DFT results

At the DFT-HSE06 level, Pd 3d5/2 core electrons in ScMgPdGa (F-43m) shows a XPS binding energy referenced to EF of 334.19 eV. At the DFT-r2SCAN level, V 2p core electrons in Cu3Au-type VPt3 (reference: vanadium, in space group 229) shows a XPS binding energy referenced to EF of 511.95 eV, a core-level binding energy shift of -0.15 eV, an initial-state term of the binding energy shift ΔEB of 0.73 eV and a relaxation contribution to the binding energy shift of -0.88 eV.